First-principles data

When FeTa2B2 [P4/mbm] is calculated with r²SCAN, the largest atomic moment is 2.19 μB, the magnetisation is 0.00 T, the size of the spin polarisation at Fermi level is 0.00 % and the lead of parallel spins over the best other order is -52 meV per magnetic atom.
When VMg4O5 [C2/m] is calculated with r2SCAN+U, the largest atomic moment is 2.20 μB, the magnetisation is 0.00 T and the lead of parallel spins over the best other order is -142 meV per magnetic atom.
When OsFeCa2O6 [P21] is calculated with r2SCAN+U, the largest atomic moment is 3.85 μB, the magnetisation is 0.00 T and the lead of parallel spins over the best other order is -227 meV per magnetic atom.
When CuAg2SbO4 [P-1] is calculated with r2SCAN+rVV10, the largest atomic moment is 0.25 μB, the magnetisation is 0.07 T, the size of the spin polarisation at Fermi level is 99 % and the lead of parallel spins over the best other order is 11 meV per magnetic atom.
We ran r2SCAN+rVV10 on TcIn22SiAs8Te24 [Cm] and found that its largest atomic moment is 3.11 μB, its magnetisation is 0.00 T and its lead of parallel spins over the best other order is -5 meV per magnetic atom.
We ran r²SCAN on monoclinic Co3Se4 and found that its largest atomic moment is 2.09 μB, its magnetisation is 0.00 T, its size of the spin polarisation at Fermi level is 0.00 % and its lead of parallel spins over the best other order is -74 meV per magnetic atom.
When Al2FeTa [C2/m] is calculated with r²SCAN, the largest atomic moment is 1.85 μB, the magnetisation is 0.03 T and the size of the spin polarisation at Fermi level is 5 %.
When Pd3Ni2 [I4/mmm] is calculated with r²SCAN, the largest atomic moment is 1.03 μB, the magnetisation is 0.51 T, the size of the spin polarisation at Fermi level is 77 % and the lead of parallel spins over the best other order is 10 meV per magnetic atom.